DFT results

## F-43m InP(110) on Imma Zn2SnO4(010) [spinel (110)]
r²SCAN+rVV10 with HSE06 band edges results
hole barrier from the film into the substrate: 1.58 eV
electron barrier from the substrate into the film: 0.144 eV